{"formula": "YNi2", "sg": "Cmcm", "xc": "r2SCAN", "unit cell volume [Å³]": 191.0, "number of formula units Z": 4}
{"formula": "InAl4NP4", "sg": "R3m", "xc": "GFN1-xTB (tight binding)", "volume of the conventional unit cell (hexagonal axes, Z = 3) [Å³]": 624.5, "volume per atom [Å³]": 20.82}